DFT results

We ran r2SCAN on cubic GaN, doped with 10^16.5 cm⁻³ Mg, grown at 1400 °C with anion share 1 and 10^0 bar of hydrogen, annealed at 800 °C (remark: hydrogen from H2 or its compound with the anion, whichever gives it the lower chemical potential) and found that its Fermi energy ε_F at a temperature of 300 K is 0.211 eV and its acceptor level E_A is 0.127 eV.